1. 4H-stannic sulfide, interstitial S (S_i), defect formation energy minimized over growth conditions: r2SCAN+rVV10 with HSE06 band edges (remark: further charges may be stable) ΔEf(q = +4) with the Fermi energy at the VBM -2.37 eV, ΔEf(q = +3) with the Fermi energy at the VBM -1.76 eV, ΔEf(q = +2) with the Fermi energy at the VBM -0.95 eV, ΔEf(q = +1) with the Fermi energy at the VBM 0.31 eV, ΔEf(q = 0) with the Fermi energy at the VBM 1.30 eV
2. podlesnoite (BaC2Ca2F2O6), Cl on the O site (Cl_O), at (0.14, 0.63, 0.25), Wyckoff 8g, synthesis conditions most conducive to this defect: r2SCAN with HSE06 band edges ΔEf(q = +1) with the Fermi energy at the VBM -0.20 eV, ΔEf(q = 0) with the Fermi energy at the VBM 2.74 eV, ΔEf(q = -1) with the Fermi energy at the VBM 6.31 eV
3. B4CaS7 (No. 31), S antisite on the B site (S_B), Wyckoff position 4b at (0.12, 0.67, 0.37), most favourable chemical potential limit for the defect: r2SCAN with HSE06 band edges (remark: further charges may be stable) ΔEf(q = -3) with the Fermi energy at the VBM 10.88 eV
4. wolframite-type scandium orthotantalate, F on the O site (F_O), at (0.24, 0.12, 0.59), Wyckoff 4g, synthesis conditions most conducive to this defect: r2SCAN with HSE06 band edges ΔEf(q = +1) with the Fermi energy at the VBM -3.70 eV, ΔEf(q = 0) with the Fermi energy at the VBM 0.97 eV, ΔEf(q = -1) with the Fermi energy at the VBM 6.23 eV
5. B3O8Rb2Sb (No. 14), H at an interstitial site (H_i), defect formation energy minimized over growth conditions: r2SCAN with HSE06 band edges ΔEf(q = +1) with the Fermi energy at the VBM -2.07 eV, ΔEf(q = 0) with the Fermi energy at the VBM 2.06 eV, ΔEf(q = -1) with the Fermi energy at the VBM 5.41 eV
6. orthorhombic lanthanum lutetium oxide, F on the O site (F_O), Wyckoff 4c, x = 0.45, y = 0.25, z = 0.62, in the chemical potential limit that most favors the defect: r2SCAN with HSE06 band edges (remark: further charges may be stable) ΔEf(q = +1) with the Fermi energy at the VBM -3.75 eV, ΔEf(q = 0) with the Fermi energy at the VBM 1.84 eV, ΔEf(q = -1) with the Fermi energy at the VBM 6.86 eV
7. Ba4S3Se (No. 65), missing S atom (V_S), Wyckoff 4e, fractional coordinates (0.25, 0.25, 0), defect formation energy minimized over allowed chemical potentials: r2SCAN+rVV10 with HSE06 band edges (remark: further charges may be stable) ΔEf(q = +2) with the Fermi energy at the VBM -4.30 eV, ΔEf(q = +1) with the Fermi energy at the VBM -2.60 eV, ΔEf(q = 0) with the Fermi energy at the VBM 0.38 eV
8. hexagonal perovskite barium nickel trioxide, C on the O site (C_O), defect formation energy minimized over growth conditions: r2SCAN with HSE06 band edges (remark: further charges may be stable) ΔEf(q = +2) with the Fermi energy at the VBM 4.49 eV, ΔEf(q = +1) with the Fermi energy at the VBM 3.53 eV
9. CaMg2N2 (P-3m1), C on N's site, in the growth that favours it most: r2SCAN with HSE06 band edges ΔEf(q = +3) with the Fermi energy at the VBM 1.64 eV, ΔEf(q = +2) with the Fermi energy at the VBM 1.17 eV, ΔEf(q = +1) with the Fermi energy at the VBM 1.35 eV, ΔEf(q = 0) with the Fermi energy at the VBM 2.04 eV, ΔEf(q = -1) with the Fermi energy at the VBM 3.49 eV
10. Ge2O6Ti (No. 15), Al on the Ti site (Al_Ti), defect formation energy minimized over growth conditions: r2SCAN with HSE06 band edges ΔEf(q = -1) with the Fermi energy at the VBM 3.34 eV
11. orthorhombic perovskite lanthanum yttriate, Zr on the La site (Zr_La), defect formation energy minimized over growth conditions: r2SCAN with HSE06 band edges ΔEf(q = +1) with the Fermi energy at the VBM -2.95 eV, ΔEf(q = 0) with the Fermi energy at the VBM 2.00 eV, ΔEf(q = -1) with the Fermi energy at the VBM 6.96 eV, ΔEf(q = -2) with the Fermi energy at the VBM 12.07 eV, ΔEf(q = -3) with the Fermi energy at the VBM 17.50 eV
12. Ru2Si3 (diruthenium trisilicide) (No. 60), Ge on the Si site (Ge_Si), 8d (0.13, 0.4, 0.4), at the defect's most favourable chemical potentials: r2SCAN with HSE06 band edges ΔEf(q = 0) with the Fermi energy at the VBM -0.01 eV